First-principles data

1. CsNH2 in P1, #1: r2SCAN + spin-orbit coupling SOC-induced valence-band spin splitting 0.00 meV, valence-band spin-splitting constant 0.06 eV Å, spin splitting of the conduction band 0.00 meV, spin-splitting coefficient α for conduction electrons 0.06 eV Å